Simulation summary

At the r2SCAN meta-GGA level, Sr4IrZn3 (space group Pm) shows a unit-cell volume (8 atoms) of 236.2 Å³. According to revTPSS, CrAl7 (space group Fm-3m, no. 225) has a conventional cell volume of 494.4 Å³ and a number of formula units Z of 4. At the rVV10 level, Hf2VS3Te3 (space group P3m1) shows a cell volume (9 atoms) of 228.4 Å³. According to PET-OMat-S (machine-learned potential), Cd2SeTe (space group R3m, no. 160) has a unit cell volume (hexagonal axes) of 396.8 Å³ and a number of formula units Z of 3. According to Stillinger-Weber (force field), HgZnTeSe (space group R3m, no. 160) has a cell volume (hexagonal axes) of 332.3 Å³ and a number of formula units Z of 3. According to r2SCAN-L, Ru3Ni3GeSi5 (space group P4mm, no. 99) has a cell volume V (Z = 1) of 152.4 Å³. According to MACE-MPA-0+D3(BJ) (machine-learned potential), YGa2AlN4 (space group Cmm2, no. 35) has a conventional cell volume of 401.4 Å³, a number of atoms in the cell of 32 and a volume per atom of 12.54 Å³. At the SG4 level, Ta2HfC3 (space group Immm) shows a unit cell volume (12 atoms) of 135.6 Å³. According to DFT-LDA, CdI2-type IrTe2 has a volume of the conventional unit cell of 70.39 Å³ and a number of atoms in the cell of 3. At the DFT (PBEsol) level, RuB2 (space group Pmmn, no. 59) shows a unit cell volume of 53.05 Å³ and a number of atoms in the cell of 6. According to HSE06 hybrid DFT, YPdHgGe2 (space group F222, no. 22) has a unit-cell volume of 393.4 Å³ and a number of formula units Z of 4. According to revTPSS, K4SnP2 (space group R-3m, no. 166) has a volume of the unit cell (hexagonal axes) of 782.3 Å³ and a number of atoms in the cell of 21. According to r2SCAN meta-GGA, Ho2CoC (space group P6_3/mmc, no. 194) has a unit cell volume of 149.6 Å³, a number of atoms in the cell of 8 and a volume per atom of 18.70 Å³. At the r2SCAN meta-GGA level, Li6AsF3 (space group P-3, no. 147) shows a conventional cell volume of 236.6 Å³, a number of atoms in the cell of 20 and a volume per atom of 11.83 Å³. According to r2SCAN meta-GGA, CoAuSe4 (space group P2/m) has a unit cell volume (Z = 1) of 125.5 Å³. At the r2SCAN meta-GGA level, SrNiSO6 (space group P312) shows a cell volume of 103.2 Å³ and a number of atoms in the cell of 9. According to DFT (PBEsol), InAlCTe (space group R3m, no. 160) has a unit cell volume (hexagonal axes, 12 atoms) of 241.9 Å³. According to r2SCAN meta-GGA, Mn2Pd9Sn (space group P4/mmm, no. 123) has a volume of the conventional unit cell of 182.8 Å³ and a number of formula units Z of 1. At the r2SCAN+rVV10 level, Ba2MgUSe5 (space group Cmc2_1, no. 36) shows a conventional cell volume of 1066 Å³ and a number of formula units Z of 4. According to DFT (PBEsol), CsYSn2O6 (space group I-42m, no. 121) has a cell volume of 269.9 Å³ and a number of atoms in the cell of 20. According to HSE06 hybrid DFT, MnFe2Ga (space group P4/mmm, no. 123) (remark: doubtful) has a unit-cell volume of 55.77 Å³ and a number of atoms in the cell of 4. At the r2SCAN meta-GGA level, CeZnGe (space group P63/mmc) (remark: doubtful) shows a unit cell volume of 133.7 Å³, a number of formula units Z of 2 and a volume per atom of 22.28 Å³. According to r2SCAN meta-GGA, LaNi4Si4 (space group I4/m) has a cell volume (Z = 2) of 265.3 Å³. According to DFT-LDA, CaI2 (space group R-3m, no. 166) has a cell volume V (hexagonal axes, Z = 6) of 676.8 Å³. At the r2SCAN+D4 level, CaF2 (space group Fm-3m) shows a cell volume V of 161.1 Å³, a number of atoms in the cell of 12 and a volume per atom of 13.43 Å³. At the r2SCAN+rVV10 level, TbOI (space group P4/nmm) shows a volume of the conventional unit cell (6 atoms) of 141.9 Å³. According to DFT (PBEsol), NaLiTaNbO6 (space group R3, no. 146) has a unit cell volume (hexagonal axes) of 339.4 Å³ and a number of formula units Z of 3. At the r2SCAN meta-GGA level, Na3CuTa4O12 (space group Pm, no. 6) shows a volume of the conventional unit cell of 230.2 Å³ and a number of formula units Z of 1. According to HSE06 hybrid DFT, Cd5ZnS5Te (space group P3m1, no. 156) has a unit-cell volume (12 atoms) of 312.6 Å³ and a volume per atom of 26.05 Å³. According to r2SCAN meta-GGA, Li2O (space group Fm-3m) has a cell volume V of 95.64 Å³ and a number of formula units Z of 4. According to SevenNet-0 (machine-learned potential), WCo2Al (space group P4/mmm) has a unit cell volume (Z = 1) of 50.43 Å³. At the r2SCAN meta-GGA level, NaAu (space group Pm-3m, no. 221) shows a volume of the unit cell of 41.58 Å³ and a number of atoms in the cell of 2.